DFT results

| formula | space group | method | result |
|---|---|---|---|
| Cu2SeCl2 | C2/c | r2SCAN | unscreened plasma energy of free electrons 2.25 eV; least unscreened plasma energy over polarisations 1.32 eV; lowest plasmon 20.47 eV; plasmonic quality −ε1/ε2 at 633 nm 0.10; sunlight absorbed by an opaque piece 63 %; daylight through a 10 nm film 62 % |
| Y2ScMg6 | P6/mmm, No. 191 | r2SCAN | unscreened plasma energy of free electrons 4.26 eV; least unscreened plasma energy over polarisations 3.69 eV; lowest plasmon 11.74 eV; plasmonic quality −ε1/ε2 at 633 nm 0.63; sunlight absorbed by an opaque piece 34 %; daylight through a 10 nm film 35 % |
| CoPd6Zn | P4/mmm | r2SCAN | unscreened plasma energy of free electrons 5.64 eV; least unscreened plasma energy over polarisations 5.09 eV; plasmonic quality −ε1/ε2 at 633 nm 0.62; sunlight absorbed by an opaque piece 30 %; daylight through a 10 nm film 22 %; width of hyperbolic range 0.00 eV |
| BaAuGa2 | R-3m, No. 166 | r2SCAN | unscreened plasma energy of free electrons 4.59 eV; least unscreened plasma energy over polarisations 3.09 eV; lowest plasmon 11.02 eV; plasmonic quality −ε1/ε2 at 633 nm 0.50; sunlight absorbed by an opaque piece 45 % |
| SrPt5Sb2 | Immm, No. 71 | r2SCAN | unscreened plasma energy of free electrons 3.60 eV; least unscreened plasma energy over polarisations 3.37 eV; lowest plasmon 12.47 eV; plasmonic quality −ε1/ε2 at 633 nm 0.25; sunlight absorbed by an opaque piece 41 %; daylight through a 10 nm film 30 % |
| BaSrAu2In2 | P-3m1, No. 164 | r2SCAN | unscreened plasma energy of free electrons 4.43 eV; least unscreened plasma energy over polarisations 3.14 eV; lowest plasmon 3.04 eV; width of clear window above plasmon 0.00 eV; plasmonic quality −ε1/ε2 at 633 nm 0.73; sunlight absorbed by an opaque piece 39 % |
| LaScPd2Sn2 | P-3m1, No. 164 | r2SCAN | unscreened plasma energy of free electrons 3.82 eV; least unscreened plasma energy over polarisations 3.62 eV; lowest plasmon 12.63 eV; sunlight absorbed by an opaque piece 52 %; daylight through a 10 nm film 32 %; width of hyperbolic range 0.00 eV |
| SrMgAl2Ge2 | P-3m1 | r2SCAN | unscreened plasma energy of free electrons 5.76 eV; least unscreened plasma energy over polarisations 2.51 eV; lowest plasmon 13.49 eV; sunlight absorbed by an opaque piece 37 %; daylight through a 10 nm film 18 %; width of hyperbolic range 0.08 eV |
| LaCo2C2 | I4/mmm, No. 139 | r2SCAN | unscreened plasma energy of free electrons 4.37 eV; least unscreened plasma energy over polarisations 3.60 eV; lowest plasmon 11.72 eV; sunlight absorbed by an opaque piece 45 %; daylight through a 10 nm film 25 %; width of hyperbolic range 0.00 eV |
| PtInGa | Pnma | r2SCAN | unscreened plasma energy of free electrons 7.50 eV; least unscreened plasma energy over polarisations 7.36 eV; lowest plasmon 13.88 eV; plasmonic quality −ε1/ε2 at 633 nm 2.0; sunlight absorbed by an opaque piece 25 %; daylight through a 10 nm film 49 % |
| CoRuZnGe | F-43m, No. 216 | r2SCAN | unscreened plasma energy of free electrons 4.92 eV; lowest plasmon 20.47 eV; plasmonic quality −ε1/ε2 at 633 nm 0.19; sunlight absorbed by an opaque piece 42 %; daylight through a 10 nm film 29 %; mean interband ε2 from 800 to 2500 nm 29 |
| Ag4Au8Ga | Pmm2 | r2SCAN | unscreened plasma energy of free electrons 5.56 eV; least unscreened plasma energy over polarisations 4.92 eV; plasmonic quality −ε1/ε2 at 633 nm 3.2; sunlight absorbed by an opaque piece 19 %; daylight through a 10 nm film 49 %; width of hyperbolic range 0.00 eV |